{"compound": "A15 V3Rh", "method": "PBEsol", "remark": "without LO-TO splitting", "ω_max(Γ) [cm⁻¹]": 328}
{"compound": "α-SnSe", "space_group": "Pnma", "system": "isolated sheet, 4 ML", "method": "rev-vdW-DF2", "remark": "doubtful", "cleaving energy [J/m^2]": 0.46}
{"compound": "BaNi3FeO8", "space_group": "C2/m", "method": "r2SCAN+U", "largest atom-resolved magnetic moment [Bohr magnetons]": 3.98, "saturation magnetic polarisation Js [T]": 0.00}
{"compound": "(HF)3(NF3)", "space_group": "P1", "method": "HSE06+D3", "V/N [Å^3/atom]": 14.2}